Calculated properties

Compound; Symmetry; Case; Functional; κ_ph ∥ c (300 K, BTE, r2SCAN) [W/(m K)]
CuIn4Se6; P1; temperature: 300; r2SCAN; 0.76
CoAlO3; R3c; temperature: 300; r2SCAN; 68.45
delafossite silver aluminum oxide; R-3m; temperature: 300; r2SCAN; 37.98
Al2Ge4O11; P-1; temperature: 300; r2SCAN+D4; 2.63